First-principles data

When shandite-type Co3InSnS2 is calculated with HSE06+SOC, the intrinsic a-axis conductivity normalised by the relaxation time τ at 600 K is 0.033 ×10¹⁸ per Ω m s, the intrinsic a-axis conductivity normalised by the relaxation time τ at 900 K is 0.44 ×10¹⁸ per Ω m s, the undoped electrical conductivity over relaxation time along the c axis at 600 K is 0.055 ×10¹⁸ per Ω m s and the undoped electrical conductivity over relaxation time along the c axis at 900 K is 0.82 ×10¹⁸ per Ω m s.
We ran r2SCAN+SOC on SrLaI4 (C2/c, No. 15) (remark: The undoped crystal's own electrons and holes change the coefficient by 10 μV/K or more up to 10²⁰ per cm³ at 300 K, up to 10²⁰ at 600 K and up to 10²⁰ at 900 K, and the second set's often at heavier doping and lower temperature too. Those values hang on the overlap, and on giving electrons and holes the same relaxation time. r2SCAN can close a real gap) and found that its σ3/τ (undoped, 300 K) is 0.15 ×10¹⁸ per Ω m s, its σ3/τ (undoped, 600 K) is 0.15 ×10¹⁸ per Ω m s and its σ3/τ (undoped, 900 K) is 0.18 ×10¹⁸ per Ω m s.
When VN (I41md, No. 109) is calculated with HSE06+SOC, the intrinsic σ/τ at 300 K is 0.0044 ×10¹⁸ per Ω m s, the intrinsic σ/τ at 600 K is 0.36 ×10¹⁸ per Ω m s and the intrinsic σ/τ at 900 K is 2.1 ×10¹⁸ per Ω m s.
We ran r2SCAN+SOC on TaCoSi (Pnma, No. 62) (remark: The undoped crystal's own electrons and holes change the coefficient by 10 μV/K or more up to 10²¹ per cm³ at 300 K, up to 10²¹ at 600 K and up to 10²¹ at 900 K, and the second set's often at heavier doping and lower temperature too. Those values, of which some even have their sign reversed, hang on the overlap, and on giving electrons and holes the same relaxation time. HSE06 gives these bands no gap) and found that its intrinsic σ/τ at 300 K is 40 ×10¹⁸ per Ω m s, its intrinsic σ/τ at 600 K is 44 ×10¹⁸ per Ω m s and its intrinsic σ/τ at 900 K is 48 ×10¹⁸ per Ω m s.
We ran r2SCAN+SOC on LiIrSn4 (I4/mcm, No. 140) (remark: The undoped crystal's own electrons and holes change the coefficient by 10 μV/K or more up to 10²¹ per cm³ at 300 K, up to 10²¹ at 600 K and up to 10²¹ at 900 K, and the second set's often at heavier doping and lower temperature too. Those values, of which some even have their sign reversed, hang on the overlap, and on giving electrons and holes the same relaxation time. HSE06 gives these bands no gap) and found that its intrinsic σ/τ at 300 K is 110 ×10¹⁸ per Ω m s, its intrinsic σ/τ at 600 K is 130 ×10¹⁸ per Ω m s and its intrinsic σ/τ at 900 K is 150 ×10¹⁸ per Ω m s.
When GaAl3Sb4 (P-43m, No. 215) is calculated with r2SCAN+SOC (remark: The undoped crystal's own electrons and holes change the coefficient by 10 μV/K or more up to 10¹⁸ per cm³ at 900 K, and the second set's often at heavier doping and lower temperature too. Those values hang on the gap, and on giving electrons and holes the same relaxation time. r2SCAN usually makes a gap too narrow. HSE06 gives these bands a gap of 0.90 eV), the intrinsic σ/τ at 300 K is 1.2e-05 ×10¹⁸ per Ω m s, the intrinsic σ/τ at 600 K is 0.0098 ×10¹⁸ per Ω m s and the intrinsic σ/τ at 900 K is 0.12 ×10¹⁸ per Ω m s.
We ran HSE06+SOC on CdGeP2 chalcopyrite and found that its intrinsic a-axis conductivity normalised by the relaxation time τ at 900 K is 0.00010 ×10¹⁸ per Ω m s and its undoped electrical conductivity over relaxation time along the c axis at 900 K is 0.00011 ×10¹⁸ per Ω m s.
When rhombohedral As is calculated with HSE06+SOC, the intrinsic a-axis conductivity normalised by the relaxation time τ at 300 K is 130 ×10¹⁸ per Ω m s, the intrinsic a-axis conductivity normalised by the relaxation time τ at 600 K is 130 ×10¹⁸ per Ω m s, the intrinsic a-axis conductivity normalised by the relaxation time τ at 900 K is 140 ×10¹⁸ per Ω m s, the undoped electrical conductivity over relaxation time along the c axis at 300 K is 110 ×10¹⁸ per Ω m s, the undoped electrical conductivity over relaxation time along the c axis at 600 K is 110 ×10¹⁸ per Ω m s and the undoped electrical conductivity over relaxation time along the c axis at 900 K is 110 ×10¹⁸ per Ω m s.